Simulation summary

RbHfNOF<sub>6</sub> (space group P3m1, no. 156)
functional: r2SCAN+rVV10
total magnetic moment per formula unit: 0.00 μB

Ni2CuCdN (space group P4/mmm)
functional: r²SCAN
total spin moment: 0.00 μB/formula unit

tellurium(IV) fluoride (TeF<sub>4</sub>) (space group P2<sub>1</sub>2<sub>1</sub>2<sub>1</sub>, no. 19)
functional: r2SCAN+D4
total magnetic moment per formula unit: 0.00 μB

KNiS<sub>2</sub> (space group I-42d, no. 122)
functional: r²SCAN
total magnetic moment: 0.00 μB per formula unit

nitrate of potash (KNO<sub>3</sub>) (space group R-3c, no. 167)
functional: r2SCAN+rVV10
net magnetic moment: 0.00 μB/formula unit

Mg<sub>3</sub>Er (space group Fm-3m, no. 225)
functional: HSE06
remark: other calculations of this phase find no net moment
magnetic moment: 3.12 μB/formula unit

AgMg<sub>2</sub>GaTe<sub>4</sub> (space group I-42m, no. 121)
functional: r2SCANh
net magnetic moment: 0.00 μB/formula unit

MgFeP<sub>8</sub> (space group P-1, no. 2)
functional: r2SCAN+rVV10
total magnetic moment per formula unit: 0.00 Bohr magnetons

LaAlZrO<sub>5</sub> (space group P2<sub>1</sub>/c, no. 14)
functional: r²SCAN
total spin moment: 0.00 μB/formula unit

YThAu2 (space group Amm2)
functional: r²SCAN
net moment per formula unit: 0.00 μB

Y<sub>3</sub>Be<sub>2</sub>Si<sub>4</sub> (space group P-62m, no. 189)
functional: r²SCAN
total magnetic moment per formula unit: 0.00 Bohr magnetons

thallium antimony disulfide (TlSbS<sub>2</sub>) (space group P4<sub>1</sub>22, no. 91)
functional: HSE06
total spin moment per formula unit: 0.00 μB

CoAl<sub>2</sub> (space group P-3m1, no. 164)
functional: r²SCAN
remark: other calculations of this phase find no net moment
magnetic moment: 0.80 μB/formula unit

FeCoPd<sub>2</sub> (space group Pmmm, no. 47)
functional: GGA-PBEsol
remark: another spin order may be lower
magnetic moment: 5.53 μB per formula unit

Ca<sub>3</sub>In<sub>2</sub>Te<sub>4</sub> (space group P-3m1, no. 164)
functional: r²SCAN
total magnetic moment per formula unit: 0.00 μB

samarium monosulphide (SmS) (space group Fm-3m, no. 225)
functional: GGA-PBEsol
remark: 4f moments left out
net magnetic moment: 0.00 μB per formula unit

L21 Ni<sub>2</sub>MnIn
functional: r2SCAN+D4
net magnetic moment: 4.81 μB per formula unit

Th<sub>6</sub>CuGe<sub>2</sub> (space group I4/mcm, no. 140)
functional: r²SCAN
magnetic moment: 0.00 μB per formula unit

KLaAl<sub>4</sub>Si<sub>4</sub> (space group P-3m1, no. 164)
functional: r²SCAN
total magnetic moment per formula unit: 0.00 μB

Y5Pd2Bi (space group I4/mcm)
functional: r²SCAN
total moment μ<sub>tot</sub>: 0.00 μB per formula unit

Ni<sub>3</sub>Mo<sub>8</sub>N<sub>12</sub> (space group P-31m, no. 162)
functional: r²SCAN
remark: the magnetic order is undecided
total spin moment per formula unit: 1.80 μB

IrPd<sub>2</sub>Sb<sub>3</sub> (space group Pnma, no. 62)
functional: r²SCAN
magnetic moment per formula unit: 0.00 μB

Li<sub>7</sub>Ge<sub>2</sub>O<sub>6</sub>F<sub>3</sub> (space group P-31m, no. 162)
functional: r2SCANh
total spin moment per formula unit: 0.00 μB

Eu2MnZn4 (space group P4/nmm)
functional: PBE+U
remark: another spin order may be lower
net moment: 10.90 μB/formula unit

barium diazenide (BaN<sub>2</sub>) (space group C2/c, no. 15)
functional: r2SCAN+rVV10
total magnetic moment per formula unit: 0.00 Bohr magnetons

YMgCdIn (space group Pmmm, no. 47)
functional: r²SCAN
magnetic moment: 0.00 μB/formula unit

In7Rh2Nd (space group I4/mmm, tetragonal)
functional: r²SCAN
remark: 4f moments left out
total magnetic moment: 0.00 μB per formula unit

Rb<sub>4</sub>Cu<sub>3</sub>PuCl<sub>12</sub> (space group Fmmm, no. 69)
functional: r2SCAN+U+rVV10
total spin moment: 3.01 μB per formula unit

garnet-type Mn<sub>3</sub>Al<sub>2</sub>Ge<sub>3</sub>O<sub>12</sub>
functional: r2SCAN+U
remark: the magnetic order is undecided
total magnetic moment per formula unit: 0.00 Bohr magnetons

Hg<sub>3</sub>TeI<sub>4</sub> (space group Cc, no. 9)
functional: r2SCAN+rVV10
magnetic moment per formula unit: 0.00 μB

Na<sub>2</sub>IrO<sub>4</sub> (space group C2/c, no. 15)
functional: r²SCAN
net magnetic moment: 0.00 μB per formula unit

LiGaCrVO<sub>7</sub> (space group P1, no. 1)
functional: r2SCAN+U
remark: the magnetic order is undecided
total spin moment per formula unit: 1.00 μB